Calculated properties

| formula | space group | theory | result |
|---|---|---|---|
| rhombohedral C₁₂H₁₂CrO₆ | R3, no. 146 | r²SCAN+rVV10 | mn* parallel to the (001) plane 7.7 mₑ; me*[001] 30 mₑ |
| KAg2(SeO3)2 | P-1 | r2SCAN | electron effective mass me* at 10° from the (001) normal 9.2 mₑ; electron effective mass m* along a direction tilted 19° from the reciprocal axis b* 21 mₑ; electron m* at 10° relative to the a axis 48 mₑ |